Computed values

With revTPSS, we obtain for Ba2CuTeO6 (space group C2/m) a unit-cell volume (Z = 4) of 567.6 Å³. With AM05, we obtain for orthorhombic GeS a unit-cell volume of 159.7 Å³ and a number of formula units Z of 4. With r2SCAN+U, we obtain for Mn2VO6 (space group P42/mnm) a unit-cell volume (Z = 2) of 171.0 Å³. With DFT-r2SCAN, we obtain for monoclinic Ga2S3 a unit-cell volume of 439.4 Å³ and a number of atoms in the cell of 20. Calculations on Ta3C2As (space group P63/mmc) with DFT-PBEsol yield a unit-cell volume (12 atoms) of 154.0 Å³. Calculations on Y3RhSi3 (space group C2/m) with r2SCAN+rVV10 yield a unit-cell volume (Z = 4) of 562.5 Å³. With PET-MAD-S 1.6 (machine-learned potential), we obtain for Mg2SiO4 (space group Fd-3m) a unit-cell volume of 523.8 Å³ and a number of formula units Z of 8. Calculations on UB4 (space group P4/mbm) with DFT (LDA) yield a unit-cell volume of 187.0 Å³ and a number of formula units Z of 4.